Calculated properties

Within r2SCAN, harmonic, CuGa15As15I in Cm is found to have an edge wavenumber ratio ν_high/ν_low for the first gap in the r2SCAN lattice vibration spectrum (1 in the absence of a gap) of 1, an E_ZPE (r2SCAN) of 32.3 meV/atom and a r²SCAN-calculated S_vib at 298 K of 1072 J/(mol K). AlAu3Nb12 in Pmmm was studied in DFT-r2SCAN, where its convex hull distance ΔE_hull equals 6 meV/atom, its cohesive energy E_c equals 5.85 eV per atom, its DOS at the Fermi level equals 1.39 per eV per atom, its band value of the electronic specific heat coefficient equals 52.3 mJ/(mol K²), its ρ_calc equals 10.17 g/cm³ and its E_form (SOC) equals -0.188 eV per atom.